Calculated properties

formula	symmetry	functional	remark	result
Sc₃CrC₃	Cmcm	DFT-r2SCAN	the magnetic order is undecided	net magnetic moment 0.6 μB per formula unit
ScRhTe	F-43m	r²SCAN+rVV10	-	net moment per formula unit 0.00 μB
NbAl₇	P4/mmm	DFT-r2SCAN	-	net moment 0.00 μB/formula unit
PbFe2ZrO6	R3	HSEsol	-	net moment 0.00 μB per formula unit
alpha-MnS	Fm-3m	revPBE	not the ground state	magnetic moment 4.53 μB/formula unit
Bi₂Te₃	C2/m	r²SCAN+rVV10	-	net magnetic moment per formula unit 0.00 μB
Gd₃MnAlS₇	P6₃	PBE+U	-	magnetic moment 0.00 μB/formula unit
RbFeO₆I	P312	HLE17	-	net magnetic moment 2.00 μB per formula unit